{"compound": "alpha-cobalt metavanadate", "method": "r2SCAN+U", "rms displacement at 298 K (Co, a) [Å]": 0.094, "rms displacement at 298 K (Co, b) [Å]": 0.085, "rms displacement at 298 K (Co, c) [Å]": 0.079, "rms displacement at 298 K (V, a) [Å]": 0.078, "rms displacement at 298 K (V, b) [Å]": 0.061, "rms displacement at 298 K (V, c) [Å]": 0.070}